Simulation summary

When Mo2N on β-Ga2O3(001) is calculated with r2SCAN, the interfacial energy σ is 1.14 J/m^2.

When the Dy/AlAs(001) contact is calculated with r2SCAN, the interfacial energy σ is -2.01 J/m^2.

When the TiSi₂/3C-SiC(001) contact is calculated with r2SCAN, the interfacial energy σ is 2.31 J/m^2.

We ran r2SCAN on the Ti₃SiC₂/GaAs(001) contact and found that its interfacial energy σ is -0.632 J/m^2.

When the NbB₂/GaN(0001) contact is calculated with r2SCAN, the interfacial energy σ is 0.38 J/m^2.

When the WGe₂/CdZnTe₂(001) contact is calculated with r2SCAN, the interfacial energy σ is 1.48 J/m^2.